TaGaBa2O6 [Fm-3m]; r²SCAN; unit cell volume (40 atoms) 524.0 Å³
Sn2SrO3 [Pnma]; r²SCAN; unit cell volume 449.0 Å³; number of atoms in the cell 24